r2SCAN+rVV10 with HSE06 band edges run on BiSb3Te6 in R-3m, Tb on Bi's site, in the growth that favours it most finished: midgap formation energy = 0.43 eV